PbZnS₂ (P3m1)
functional: LDA
volume of the unit cell: 175.1 Å³
number of atoms in the cell: 8
volume per atom: 21.88 Å³

W
functional: PBE
unit cell volume: 32.27 Å³
number of atoms in the cell: 2

anatase-type ZrO₂
functional: PBEsol
unit cell volume (12 atoms): 170.7 Å³

PtCoO₂ delafossite
functional: GAM
volume of the unit cell (hexagonal axes): 131.5 Å³
number of formula units Z: 3
volume per atom: 10.96 Å³

Sr₂HfTaO₆ (P4/mmm)
functional: PBE
volume of the conventional unit cell (10 atoms): 138.1 Å³
volume per atom: 13.81 Å³

Pb₂SeTe (P4mm)
functional: PET-MAD-S 1.6 (machine-learned potential)
cell volume V: 131.9 Å³
number of formula units Z: 1

Co₂NiAl₄ (R3m)
functional: EAM (force field)
cell volume (hexagonal axes): 273.6 Å³
number of formula units Z: 3

InGaAlSb₃ (Imm2)
functional: PBEsol
conventional cell volume (Z = 2): 369.2 Å³

ScGaO3 (R3c)
functional: MACE-MPA-0+D3(BJ) (machine-learned potential)
unit cell volume (hexagonal axes, 30 atoms): 322.0 Å³

KSrRhO3 (C2/m)
functional: r2SCAN
unit cell volume (Z = 4): 384.0 Å³

KSbTe₂ (Fdd2)
functional: r2SCAN+rVV10
volume of the unit cell (Z = 8): 1181 Å³
volume per atom: 36.91 Å³

ordered NaGa₀.₅Al₀.₅SiO₄ (P4̄)
functional: r2SCAN
unit-cell volume (14 atoms): 186.5 Å³

GaSbI (P3̄m1)
functional: vdW-DF-C09
volume of the conventional unit cell: 176.5 Å³
number of formula units Z: 2

Sc₂Pt₂Al (Immm)
functional: LDA
cell volume V (Z = 2): 174.2 Å³

Si₃Ge₂Sn (P3m1)
functional: LDA
conventional cell volume: 134.0 Å³
number of formula units Z: 1

Rb2InGaH4 (C2/m)
functional: r2SCAN
cell volume V (32 atoms): 701.4 Å³
volume per atom: 21.92 Å³